Crystal; Space group; Method; Electronic density of states at the Fermi level N(EF) [per eV per atom]
YMgAgAu; F-43m, cubic; r2SCAN meta-GGA; 0.54
Gd2Mn3Cu9P7; P-6, hexagonal; r2SCAN meta-GGA; 0.084
TiAlGe; P4/nmm, tetragonal; r2SCAN meta-GGA; 0.49
Mg8AgSn2; C2/m; r2SCAN meta-GGA; 0.32
gallium bismide (GaBi); P4/nmm, tetragonal; r2SCAN+rVV10; 0.48
δ-Sb2Te; -; r2SCAN+rVV10; 0.050
ThRh2Si2; I4/mmm; r2SCAN meta-GGA; 0.54
dicobalt nitride (Co2N); Pbcn, orthorhombic; r2SCAN meta-GGA; 0.75
Ca2Rh2Ge; Fdd2, orthorhombic; r2SCAN meta-GGA; 0.40
Ir2TaAl; P4/mmm, tetragonal; r2SCAN meta-GGA; 0.38
PrCu2Si2; I4/mmm, tetragonal; r2SCAN meta-GGA; 0.24
Hf2InN; R3m, rhombohedral; r2SCAN meta-GGA; 0.34
W2Cr; I4/mmm, tetragonal; r2SCAN meta-GGA; 0.47
Ba4GaSb4; P42/nmc; r2SCAN+rVV10; 0.58
Sr8Rh5; Pm-3m; r2SCAN meta-GGA; 0.84
BaFeSi3; I4mm, tetragonal; r2SCAN meta-GGA; 0.53
La5Rh2Pt2; Cmce, orthorhombic; r2SCAN meta-GGA; 0.51
NbCoAl2; P4/mmm, tetragonal; r2SCAN meta-GGA; 0.39
Hf4AuAlN2; P-6m2; r2SCAN meta-GGA; 0.31
Sr2Cu2Si; C2/c, monoclinic; r2SCAN meta-GGA; 0.22
rock-salt thorium monoarsenide; -; r2SCAN+rVV10; 0.64
CrPd3Pt4; I4/mmm; r2SCAN meta-GGA; 1.27
Hf6InSn; P4/mmm, tetragonal; r2SCAN meta-GGA; 0.69
WNiRh2; Pmmn, orthorhombic; r2SCAN meta-GGA; 0.68